monoclinic CdSbS$_2$Br (C2/m, #12) | r2SCAN meta-GGA | bulk modulus: 33 GPa
orthorhombic ordered Sn$_{0.5}$Ge$_{0.25}$Si$_{0.25}$O$_2$ (Cmmm, #65) | PET-MAD-S 1.6+D3(BJ) (machine-learned potential) | bulk modulus: 242 GPa
tetragonal BaCdBiF (P4/nmm, #129) | PET-MAD-S 1.6 (machine-learned potential) (remark: doubtful: the cell is unstable against strain in DFT) | bulk modulus: 35 GPa
YAgAs (P63/mmc) | HSE06 hybrid DFT | bulk modulus: 84 GPa
Gd3Ni6Ga2 (Im-3m) | r2SCAN meta-GGA | bulk modulus: 108 GPa
monoclinic FeI$_3$ (C2/m, #12) | r2SCAN+rVV10 (remark: doubtful: the cell is unstable against strain in DFT) | bulk modulus: 16 GPa
monoclinic LiGaBr$_3$ (P2$_1$/m, #11) | r2SCAN+rVV10 | bulk modulus: 18 GPa
hexagonal LaNiPt$_4$ (P6/mmm, #191) | r2SCAN meta-GGA | bulk modulus: 185 GPa
hexagonal YZrN$_2$ (P6$_3$/mmc, #194) | r2SCAN+rVV10 | bulk modulus: 214 GPa
Ti3MoGe2 (P-3m1) | PET-OMat-S (machine-learned potential) | bulk modulus: 154 GPa
Pr2SiO4Te (Pbcm) | r2SCAN meta-GGA | bulk modulus: 114 GPa
CaBe2N2 (I4/mcm) | r2SCAN meta-GGA | bulk modulus: 121 GPa
hexagonal ordered Ba$_{0.5}$Sr$_{0.5}$InSn (P6$_3$/mmc, #194) | r2SCAN meta-GGA | bulk modulus: 35 GPa
rhombohedral NbB$_3$ (R$\bar{3}$m, #166) | MACE-MPA-0 (machine-learned potential) | bulk modulus: 210 GPa
orthorhombic Ca$_2$ZnP$_2$ (Cmc2$_1$, #36) | r2SCAN meta-GGA | bulk modulus: 59 GPa
orthorhombic Y$_2$CuTiS$_5$ (Cmc2$_1$, #36) | r2SCAN meta-GGA | bulk modulus: 90 GPa
Cr3Si-type Ta$_3$Pt | PET-OMAD-S (machine-learned potential) | bulk modulus: 225 GPa
monoclinic Ni$_5$Cu$_6$ (C2/m, #12) | r2SCAN meta-GGA | bulk modulus: 186 GPa
tetragonal Y$_2$ScP$_2$ (P4/mbm, #127) | r2SCAN meta-GGA | bulk modulus: 91 GPa
orthorhombic CaV$_2$O$_4$ (Fddd, #70) | r2SCAN+U | bulk modulus: 114 GPa
hexagonal Hf$_4$AlC$_2$O (P$\bar{6}$m2, #187) | r2SCAN meta-GGA | bulk modulus: 174 GPa
trigonal GaB$_2$NSb$_2$ (P3m1, #156) | r2SCAN meta-GGA | bulk modulus: 104 GPa
tetragonal BaSb$_2$O$_6$ (P4/mmm, #123) | MACE-MPA-0 (machine-learned potential) | bulk modulus: 136 GPa
NiPt2B3 (C2/m) | DFT (PBEsol) | bulk modulus: 219 GPa